Simulation summary

Within r2SCAN + spin-orbit coupling, free holes in Y₆MoO₁₂ in R-3 is found to have a Seebeck coefficient at 300 K and a carrier concentration of 1e+18 cm⁻³ of 768 μV K⁻¹, a Seebeck coefficient at 300 K and a carrier concentration of 1e+19 cm⁻³ of 569 μV K⁻¹, a Seebeck coefficient at 300 K and a carrier concentration of 1e+20 cm⁻³ of 372 μV K⁻¹ and a Seebeck coefficient at 300 K and a carrier concentration of 1e+21 cm⁻³ of 178 μV K⁻¹. Electron carriers in YCuPb in P6₃mc was studied in HSE06 + spin-orbit coupling, where its Seebeck coefficient at 300 K and a carrier concentration of 1e+18 cm⁻³ equals -15 μV K⁻¹, its Seebeck coefficient at 300 K and a carrier concentration of 1e+19 cm⁻³ equals -15 μV K⁻¹, its Seebeck coefficient at 300 K and a carrier concentration of 1e+20 cm⁻³ equals -15 μV K⁻¹ and its Seebeck coefficient at 300 K and a carrier concentration of 1e+21 cm⁻³ equals -14 μV K⁻¹. Within HSE06 + spin-orbit coupling, electron carriers in CaMoN₃ in C2/m is found to have a Seebeck coefficient at 300 K and a carrier concentration of 1e+18 cm⁻³ of -712 μV K⁻¹, a Seebeck coefficient at 300 K and a carrier concentration of 1e+19 cm⁻³ of -514 μV K⁻¹, a Seebeck coefficient at 300 K and a carrier concentration of 1e+20 cm⁻³ of -319 μV K⁻¹ and a Seebeck coefficient at 300 K and a carrier concentration of 1e+21 cm⁻³ of -145 μV K⁻¹. Free holes in BiScTe₃ in R3m was studied in r2SCAN + spin-orbit coupling (remark: The undoped crystal's own electrons and holes change the coefficient by 10 μV/K or more up to 10¹⁹ per cm³ at 300 K, up to 10¹⁹ at 600 K and up to 10²⁰ at 900 K, and the second set's often at heavier doping and lower temperature too. Those values hang on the gap, and on giving electrons and holes the same relaxation time. r2SCAN usually makes a gap too narrow. HSE06 gives these bands a gap of 0.02 eV), where its Seebeck coefficient at 300 K and a carrier concentration of 1e+18 cm⁻³ equals 30 μV K⁻¹, its Seebeck coefficient at 300 K and a carrier concentration of 1e+19 cm⁻³ equals 96 μV K⁻¹, its Seebeck coefficient at 300 K and a carrier concentration of 1e+20 cm⁻³ equals 77 μV K⁻¹ and its Seebeck coefficient at 300 K and a carrier concentration of 1e+21 cm⁻³ equals 25 μV K⁻¹.